Simulation summary

Sc3IrAg (space group Cmcm) by DFT (r2SCAN) -> conventional cell volume (Z = 4) 385.8 Å³
tungsten by DFT-PBE -> conventional cell volume 32.01 Å³, number of atoms in the cell 2
tetragonal In2Al2P3As (space group P-4m2) by PBEsol+D3(BJ) -> conventional cell volume 182.3 Å³, number of atoms in the cell 8, volume per atom 22.78 Å³
rhombohedral MgYScHfO6 (space group R3) by r²SCAN+rVV10 -> conventional cell volume (hexagonal axes, 30 atoms) 361.1 Å³
Sr2NiO3 (space group Immm) by PET-OMat-S (machine-learned potential) -> conventional cell volume (Z = 2) 175.8 Å³
tetragonal AgCuZnSiSe4 (space group I-4) by rSCAN -> conventional cell volume 361.2 Å³, number of atoms in the cell 16, volume per atom 22.57 Å³
cubic Mn2CoIn (space group F-43m) by optB88-vdW (remark: not the ground state) -> conventional cell volume 234.0 Å³, number of formula units Z 4
hcp tantalum by DFT-PBEsol -> conventional cell volume 36.26 Å³, number of atoms in the cell 2, volume per atom 18.13 Å³
orthorhombic K2ZnO2 (space group Ibam) by hybrid DFT (HSE06) -> conventional cell volume (Z = 4) 339.0 Å³
TaV2SnS8 (space group P2/m) by BEEF-vdW -> conventional cell volume (12 atoms) 261.6 Å³
monoclinic BaCo2NbN3 (space group Pm) by DFT (r2SCAN) -> conventional cell volume 102.5 Å³, number of atoms in the cell 7
trigonal Bi3TeBr7 (space group P3m1) by HSE06+D3 -> conventional cell volume 371.5 Å³, number of atoms in the cell 11
hexagonal close-packed strontium by DFT (r2SCAN) -> conventional cell volume 114.2 Å³, number of atoms in the cell 2
trigonal Al2CS (space group P3m1) by revTPSS -> conventional cell volume (4 atoms) 61.86 Å³
orthorhombic LaLuTiO5 (space group Pnma) by hybrid DFT (HSE06) -> conventional cell volume (32 atoms) 450.9 Å³
tetragonal Hf2Zr2NbN5 (space group I4/mmm) by PET-OMat-S (machine-learned potential) -> conventional cell volume (20 atoms) 234.7 Å³, volume per atom 11.74 Å³